Calculations on CaV2P2 (I4/mmm) with DFT-r2SCAN (remark: the magnetic order is undecided) yield a maximum local moment m_max of 0.32 Bohr magnetons, a volume magnetization μ0M of 0.00 T, an absolute value of the spin polarization at EF of 0.00 % and a lowest energy among non-FM spin configurations, referenced to FM of -3.6 meV per magnetic atom.

With MS0, we obtain for Sr2Bi2O2Te3 (C2/m) (remark: doubtful) an average electron effective mass of 0.34 m0.

Calculations on Rh4CuAl5 (P4/mmm) (+2.4% biaxial strain in the (001) plane, other dimensions held) with HSEsol (remark: doubtful) yield a density of electronic states g(E) within roughly 0.2 eV on either side of the Fermi level of 0.172 states/eV per atom.

With DFT-r2SCAN, we obtain for Ca2PtGaO6 (P2_1/c) an occupation n_2p per O atom of 5.0 and a normalized first moment of the occupied O 2p projected density of states about EF of -2.76 eV.

With HLE17, we obtain for GeSi4C5 (I-4) a hole effective mass mh* harmonically averaged over directions of 0.487 m0.

With DFT-r2SCAN, we obtain for Cu2Sb-type MnAlGe (P4/nmm) a net magnetization of 0.8 μB/atom. Measurements on it find a saturation moment per atom of 0.567 μB (Cu2Sb type, spontaneous moment).

Calculations on Zr3In3Al2 (P-62m) with DFT-r2SCAN yield an Im ε_inter at ħω = 0.5 eV of 35, an Im ε_inter at ħω = 0.75 eV of 29, an Im ε_inter at ħω = 1 eV of 35, an Im ε_inter at ħω = 1.25 eV of 27, an Im ε_inter at ħω = 1.5 eV of 24 and an Im ε_inter at ħω = 2 eV of 20.

With r2SCAN + SOC, we obtain for chalcopyrite InGaP2 (I-42d) a spin-orbit splitting energy Δ0 of the valence band of 0.090 eV, a VB spin splitting of 0.00 meV and a spin-orbit-induced spin splitting in the conduction band of 0.00 meV.